Simulation summary

Mo3P (space group Pm-3n) by r²SCAN => formation energy -0.2 eV per atom
rhombohedral Sb2Te3(0001) on cubic Cs2PbCl6(111) by r2SCAN+rVV10 => work of separation 0.229 J/m², shortest distance across 3.75 Å, interface dipole -0.807 eV
MoYB4 (space group Pbam, No. 55) by r²SCAN => calculated band gap 0.3 eV; vs lab value: band gap = 0.28 eV (resistivity vs temperature)
Y2PbI2 (space group P-3m1, No. 164) by r2SCAN+rVV10 => nearest neighbours (Pb–Y) 3.05 Å, nearest neighbours (Y–I) 3.18 Å
TaHf2Se3Te3 (space group P3m1, No. 156), -4.5% biaxial strain in the (0001) plane, other dimensions held by rVV10 => energy relative to the unstrained cell 42.90 meV/atom, mean in-plane stress, positive in tension -6.026 GPa
BiSbO3 (space group Pna2_1, No. 33), -3% uniaxial strain along [100] by SevenNet-0 (machine-learned potential) => energy relative to the unstrained cell 2.503 meV/atom, uniaxial stress, positive in tension -1.513 GPa
GaMn3 (space group Pm-3m, No. 221) by revTPSS => volume 12 Å³ per atom
Al5As2Sb3 (space group Cm, No. 8) by GGA-PBEsol (remark: without LO-TO splitting) => highest zone-center phonon 342 cm⁻¹
Ga6Ca5O14 (space group Cmc2_1, No. 36) by HSE => volume 14 Å³ per atom
Al3Pd2La (space group P6/mmm, No. 191) by r²SCAN => colour CIELAB (L*) 77, colour CIELAB (a*) -1, colour CIELAB (b*) 7, colour CIELAB (C*) 7
PtMo2Ti (space group P4_2/mmc, No. 131), neutral molybdenum vacancy (V_Mo), 32-atom cell, from the pure elements by r2SCAN+SOC (remark: doubtful: it includes the strain energy of another functional's geometry) => formation energy 2.2 eV
TiNb2Bi (space group Cmcm) by r²SCAN => log moment slope with log volume 3.70, hydrostatic bulk modulus 110 GPa
W7Ti(113) slab (space group P4/mmm, No. 123) by r²SCAN => work function 4.4 eV
hexagonal Cr2AlC(0001) on a tetragonal KAlF4(001) substrate by r2SCAN+rVV10 with HSE06 band edges (remark: this method failed a lab check: a barrier's change between two metals on one substrate) => electron barrier 5.80 eV, hole barrier 3.90 eV
Ti3Co2Al3 (space group P-62m) by r²SCAN => shear modulus 84.6 GPa, Young's modulus 211 GPa, Poisson ratio 0.25, density 4.86 g/cm³, hydrostatic bulk modulus 137 GPa, universal anisotropy index 0.02
amorphous 56.2ZrO2–31.5HfO2–12.4Nb2O5 (mol%) by r²SCAN (remark: a learned potential made the glass) => static dielectric constant 23.425
amorphous 69.3HfO2–25.5Al2O3–5.2Ta2O5 (mol%) by r2SCAN+rVV10 (remark: a learned potential made the glass) => density 7.333 g/cm³, Young's modulus 152.487 GPa, mean coordination of the cations 5.698, mean bond length 2.004 Å, formation energy -3.481 eV/atom
Ag5Pd2Sr4 (space group P2/m, No. 10) by r²SCAN => states at the Fermi level per eV per atom of its element (Sr 4d) 0.45, states at the Fermi level per eV per atom of its element (Pd 4d) 0.16, states at the Fermi level per eV per atom of its element (Ag 4d) 0.031
spinel Cr2LiO4 by r2SCAN+U (remark: not an altermagnet) => spin polarisation of a current along its best direction 0.00 %, largest altermagnetic splitting 0.00 eV, mean altermagnetic splitting 0.000 eV
ZnGeSe2 (space group P3m1, No. 156) by r2SCAN+rVV10 => elastic constant (C11) 104 GPa, elastic constant (C12) 37.5 GPa, elastic constant (C13) 31.0 GPa, elastic constant (C33) 71.6 GPa, elastic constant (C44) 24.8 GPa, elastic constant (C14) 11.1 GPa
C10H11ClCuN4O (space group P-1, No. 2) by HSE => sizes of the largest moments within atomic spheres (Cu) 0.71 μB
Ni4B3/Ge(100) interface by r²SCAN => interface energy 1.25 J/m²
C20H16N14Ni (space group P-1) by r2SCAN+rVV10 => electron effective mass 12.00 electron masses
AuAg2F (space group P4/mmm, No. 123) by r²SCAN => states at the Fermi level 0.14 per eV per atom